formula  space group  system  functional  remark  result  experimental value
monoclinic GeSb4S7  #11  p-type transport  r2SCAN with spin–orbit coupling  The undoped crystal's own electrons and holes change the coefficient by 10 μV/K or more up to 10¹⁸ per cm³ at 900 K, and the second set's often at heavier doping and lower temperature too. Those values hang on the gap, and on giving electrons and holes the same relaxation time. r2SCAN usually makes a gap too narrow. HSE06 gives these bands a gap of 1.58 eV  Seebeck coefficient (1e+18 cm⁻³ doping, 600 K) 642 μV/K; Seebeck coefficient (1e+19 cm⁻³ doping, 600 K) 444 μV/K; Seebeck coefficient (1e+20 cm⁻³ doping, 600 K) 251 μV/K; Seebeck coefficient (1e+21 cm⁻³ doping, 600 K) 93 μV/K  -
W2Mo2CH2  Pbam  (100) surface  r²SCAN  -  workfunction 4.71 eV  -
Na2BeTe2  Ibam  -  r2SCAN+rVV10  -  energy above the ground-state hull 14 meV/atom; cohesion energy 3.07 eV atom⁻¹; density 3.96 g cm⁻³; ΔE_f with SOC -0.825 eV atom⁻¹  -
wurtzite MgTe  P63mc  -  r2SCAN+rVV10  -  G-modulus 12.7 GPa; elastic modulus 34.4 GPa; lateral contraction ratio ν 0.35; density 3.77 g cm⁻³; bulk modulus 38.5 GPa; elastic anisotropy (universal index) 0.15  density = 3.85 g/cm³ (wurtzite)
YRu3B2  P6/mmm  -  r²SCAN  -  phonon cutoff energy 87 meV  -
Ca2H2(CN2)  P-3m1  -  r²SCAN  -  magnitude of the H quadrupole coupling constant 0.0005 MHz; highest nuclear quadrupole resonance frequency of hydrogen 0.0004 MHz  -
orthorhombic In2BaSb4  #62  -  r²SCAN  -  highest principal lattice thermal conductivity (LTC) at 300 K from an r2SCAN phonon BTE calculation 1.33 W m⁻¹ K⁻¹  -
orthorhombic MoCuRb2Se4  #70  -  r2SCAN+rVV10  -  volume per atom 29.5 Å³ per atom  -
cubic Cr4MnCoS8  #216  -  r²SCAN  -  magnetisation μ_0M 0.65 T  -
orthorhombic SnAu2SrS4  #23  p-type transport  HSE06 with spin–orbit coupling  -  Seebeck coefficient (1e+18 cm⁻³ doping, 900 K) 575 μV/K; Seebeck coefficient (1e+19 cm⁻³ doping, 900 K) 378 μV/K; Seebeck coefficient (1e+20 cm⁻³ doping, 900 K) 189 μV/K; Seebeck coefficient (1e+21 cm⁻³ doping, 900 K) 51 μV/K  -
hexagonal TiC  #191  -  DFT-LDA  -  DOS near E_F (about ±0.2 eV) 0.433 states/eV per atom  -
triphylite (FeLiPO4)  -  -  r2SCAN+U  -  hole effective mass along a 25 m₀  -
monoclinic CdMg2Se3  #9  p-type transport  r2SCAN with spin–orbit coupling  -  Seebeck coefficient (1e+18 cm⁻³ doping, 600 K) 679 μV/K; Seebeck coefficient (1e+19 cm⁻³ doping, 600 K) 481 μV/K; Seebeck coefficient (1e+20 cm⁻³ doping, 600 K) 287 μV/K; Seebeck coefficient (1e+21 cm⁻³ doping, 600 K) 117 μV/K  -
cubic Ga26WAs27  #216  -  r²SCAN  -  ΔE_f -0.39 eV atom⁻¹  -
Sc2(HPO3)3  P63/m  (11-22) surface, ending in H (out of H2O2) over O, O (out of PO), HO (out of HPO), Sc2PO, O, P (out of HPO), P (out of PO), HO2 (out of H2O2) and 2 O, from the bulk band edges  r²SCAN  -  surface EA 2.02 eV  -
cubic ordered In1.5Ga0.5O3  #206  -  r²SCAN  -  G-modulus 71.9 GPa; elastic modulus 190 GPa; lateral contraction ratio ν 0.32; density 6.91 g cm⁻³; bulk modulus 177 GPa; elastic anisotropy (universal index) 0.00  -